Computed values

Compound; Space group; Functional; Imaginary part of the interband dielectric function at 3 eV; Imaginary part of the interband dielectric function at 5 eV
SrPdZn; Pnma; r2SCAN; 7.2; 2.8
Tb3SiBr3; I4132; r²SCAN+rVV10; 3.2; 3.4